DFT results

## In3PAs2 (P3m1)
rev-vdW-DF2 results
volume of the conventional unit cell: 168.3 Å³
number of atoms in the cell: 6

## Mg2Am3Sb3O14 (#166)
DFT (r2SCAN) results
unit cell volume (hexagonal axes, Z = 3): 832.9 Å³

## Cs2Zn10P3Br13 (#8)
r2SCAN+rVV10 results
conventional cell volume: 1593 Å³
number of atoms in the cell: 56

## IrCu2 (P-3m1)
DFT (PBE) results
unit cell volume: 39.21 Å³
number of atoms in the cell: 3

## beta-SrSi2 (I41/amd)
CHGNet 0.3.0 (machine-learned potential) results
volume of the conventional unit cell: 279.3 Å³
number of atoms in the cell: 12
volume per atom: 23.27 Å³

## Hf3TiP4 (#156)
SevenNet-l3i5 (machine-learned potential) results
unit cell volume (8 atoms): 140.0 Å³

## CsScCl3 (#221)
PET-MAD-S 1.6 (machine-learned potential) results
cell volume (Z = 1): 135.1 Å³
volume per atom: 27.02 Å³

## Mg2C3 (Pnnm)
DFT (PBEsol) results
unit cell volume (10 atoms): 124.9 Å³

## Bi3O2Se3 (#139)
r2SCAN+rVV10 results
cell volume (32 atoms): 721.9 Å³

## K4Li2HgS4 (#12)
r2SCAN+rVV10 results
conventional cell volume (22 atoms): 575.5 Å³

## Ti4PdCu (#123)
DFT (r2SCAN) results
unit-cell volume: 93.60 Å³
number of atoms in the cell: 6

## SrCd2As2 (#164)
DFT (PBEsol) results
volume of the unit cell: 125.4 Å³
number of formula units Z: 1
volume per atom: 25.08 Å³

## Na4Rh3IrS8 (#166)
DFT (r2SCAN) results
volume of the conventional unit cell (hexagonal axes, Z = 3): 848.6 Å³

## MnP-type FeAs (Pnma)
DFT (PBEsol) results
unit cell volume: 103.3 Å³
number of atoms in the cell: 8

## HfW4Si3C8 (#156)
DFT (PBEsol) results
volume of the conventional unit cell: 194.1 Å³
number of atoms in the cell: 16

## CoNi2Ga (#123)
DFT (r2SCAN) results
unit cell volume (4 atoms): 45.31 Å³
volume per atom: 11.33 Å³

## marcasite FeTe2 (Pnnm)
PET-OMat-S (machine-learned potential) results
cell volume V: 127.6 Å³
number of formula units Z: 2

## Zn3HgS3Se (#38)
DFT (PBEsol) results
cell volume V: 343.0 Å³
number of formula units Z: 2

## Ni4AgSn2Sb (#139)
PET-OMat-S (machine-learned potential) results
unit-cell volume (Z = 2): 281.1 Å³
volume per atom: 17.57 Å³

## Rb3Cr3SeS5 (Cm)
DFT (PBEsol) results
cell volume: 510.0 Å³
number of formula units Z: 2
volume per atom: 21.25 Å³

## NaC4N3 (#2)
DFT (r2SCAN) results
volume of the unit cell: 247.8 Å³
number of formula units Z: 2

## Pb2OFCl (Cmme)
DFT (PBE) results
cell volume: 441.3 Å³
number of atoms in the cell: 20

## LiAuO (#67)
DFT (PBEsol) results
conventional cell volume: 173.3 Å³
number of formula units Z: 4
volume per atom: 14.45 Å³

## Ag3Cu3Sn2 (Pm)
PET-OMAD-S (machine-learned potential) results
volume of the unit cell: 128.1 Å³
number of formula units Z: 1

## Cd4PbS4Se (#160)
PET-OMat-S (machine-learned potential) results
unit cell volume (hexagonal axes): 860.7 Å³
number of atoms in the cell: 30
volume per atom: 28.69 Å³

## Ru2Ni2CuAl5 (#10)
PET-OMat-S (machine-learned potential) results
unit-cell volume (Z = 1): 129.0 Å³

## BAl3N2P2 (#156)
DFT (r2SCAN) results
conventional cell volume: 113.6 Å³
number of atoms in the cell: 8

## Ca2MgZnGa4Al2 (#21)
DFT (PBEsol) results
unit-cell volume (20 atoms): 393.1 Å³

## Nb2Pd (#140)
MACE-MPA-0 (machine-learned potential) results
conventional cell volume: 210.7 Å³
number of formula units Z: 4

## Hf3Zr4Ge (#25)
DFT (PBE) results
cell volume: 175.7 Å³
number of atoms in the cell: 8

## WZrMo2S8 (P-6m2)
vdW-DF2 results
unit cell volume (12 atoms): 253.3 Å³

## Pb2HgS3 (Immm)
DFT (PBEsol) results
volume of the unit cell (12 atoms): 286.6 Å³
volume per atom: 23.88 Å³